{"compound": "PbHg2SeTe2", "space_group": "Cm", "method": "r²SCAN", "volume of the unit cell (Z = 2) [Å³]": 435.7}
{"compound": "HgCl (mercurous chloride)", "space_group": "I4/mmm", "method": "SevenNet-0+D3(BJ) (machine-learned potential)", "volume of the unit cell (8 atoms) [Å³]": 223.0}
{"compound": "Ba3MgTa2O9", "space_group": "P-3m1", "method": "HSE", "volume of the unit cell (Z = 1) [Å³]": 204.7, "volume per atom [Å³]": 13.65}
{"compound": "CuSO4", "space_group": "F-43m", "method": "LDA", "volume of the unit cell (24 atoms) [Å³]": 467.0}
{"compound": "stannite-type CZTS", "method": "N12", "volume of the unit cell (16 atoms) [Å³]": 311.7}
{"compound": "HfNiSi2", "space_group": "Pmn21", "method": "GGA-PBEsol", "volume of the unit cell (Z = 2) [Å³]": 110.3}
{"compound": "Li2BaSrAsP", "space_group": "P3m1", "method": "r²SCAN", "volume of the unit cell [Å³]": 148.1, "number of formula units Z": 1}
{"compound": "Ti4WCu3", "space_group": "P4/mmm", "method": "HSE", "remark": "doubtful", "volume of the unit cell (Z = 1) [Å³]": 121.0, "volume per atom [Å³]": 15.13}
{"compound": "PaNiGe", "space_group": "F-43m", "method": "r²SCAN", "volume of the unit cell [Å³]": 233.0, "number of atoms in the cell": 12}
{"compound": "Ag3In2", "space_group": "P-3m1", "method": "r²SCAN", "volume of the unit cell [Å³]": 105.8, "number of atoms in the cell": 5}
{"compound": "CdSnSiGeO7", "space_group": "P1", "method": "GGA-PBE", "volume of the unit cell [Å³]": 142.3, "number of atoms in the cell": 11}
{"compound": "Ba2CaMoO6", "space_group": "I4/m", "method": "r²SCAN", "volume of the unit cell [Å³]": 296.3, "number of atoms in the cell": 20}
{"compound": "SbAsSe3", "space_group": "Pnma", "method": "r2SCAN+rVV10", "volume of the unit cell [Å³]": 527.4, "number of formula units Z": 4}
{"compound": "LiSr2AlSi2", "space_group": "P-4m2", "method": "GGA-PBE", "volume of the unit cell (6 atoms) [Å³]": 142.0}
{"compound": "TiMo2Co", "space_group": "Imm2", "method": "MACE-MPA-0 (machine-learned potential)", "volume of the unit cell [Å³]": 116.8, "number of formula units Z": 2}
{"compound": "CaNi", "space_group": "R-3m", "method": "r²SCAN", "volume of the unit cell (hexagonal axes) [Å³]": 296.2, "number of atoms in the cell": 12}
{"compound": "Zr2Te3SeCl4", "space_group": "Cm", "method": "r2SCAN0", "volume of the unit cell (20 atoms) [Å³]": 602.5}
{"compound": "FePb2Sb", "space_group": "C2/m", "method": "r2SCAN+rVV10", "volume of the unit cell [Å³]": 4346, "number of atoms in the cell": 160, "volume per atom [Å³]": 27.16}
{"compound": "4H-silicon carbide", "method": "B1WC", "volume of the unit cell [Å³]": 81.74, "number of atoms in the cell": 8, "volume per atom [Å³]": 10.22}
{"compound": "chalcopyrite cadmium germanium arsenide", "method": "r²SCAN", "volume of the unit cell (16 atoms) [Å³]": 404.1}
{"compound": "ScAg2Ga", "space_group": "P4/mmm", "method": "PET-OMAD-S (machine-learned potential)", "volume of the unit cell [Å³]": 72.01, "number of formula units Z": 1}
{"compound": "InGaP2", "space_group": "P3m1", "method": "PET-OMat-S (machine-learned potential)", "volume of the unit cell [Å³]": 94.58, "number of formula units Z": 1}
{"compound": "TiP (titanium phosphide)", "space_group": "F-43m", "method": "r²SCAN", "volume of the unit cell [Å³]": 169.8, "number of formula units Z": 4}
{"compound": "Cu2CdSnSeSTe2", "space_group": "Cm", "method": "GGA-PBEsol", "volume of the unit cell [Å³]": 411.3, "number of atoms in the cell": 16, "volume per atom [Å³]": 25.71}
{"compound": "VPt3S8", "space_group": "C2/m", "method": "rVV10", "volume of the unit cell (24 atoms) [Å³]": 456.2}
{"compound": "CuP2O6 (copper metaphosphate)", "space_group": "P2/c", "method": "HSE", "volume of the unit cell [Å³]": 461.2, "number of formula units Z": 4}
{"compound": "Y4ZrN5", "space_group": "I4/m", "method": "PET-MAD-S 1.6 (machine-learned potential)", "volume of the unit cell [Å³]": 283.2, "number of formula units Z": 2}
{"compound": "Cd8S5Te3", "space_group": "P3m1", "method": "GGA-PBEsol", "volume of the unit cell [Å³]": 448.0, "number of formula units Z": 1}
{"compound": "V6RuCo", "space_group": "Pm-3", "method": "PET-OMat-S (machine-learned potential)", "volume of the unit cell (8 atoms) [Å³]": 104.8}
{"compound": "Zn7Ga11Sn7P25", "space_group": "P1", "method": "r²SCAN", "volume of the unit cell [Å³]": 1076, "number of formula units Z": 1}
{"compound": "ScZr2Ni", "space_group": "Cmcm", "method": "r²SCAN", "volume of the unit cell [Å³]": 318.2, "number of atoms in the cell": 16}
{"compound": "MgLa3S", "space_group": "Pmmm", "method": "HSE", "volume of the unit cell (Z = 1) [Å³]": 167.7}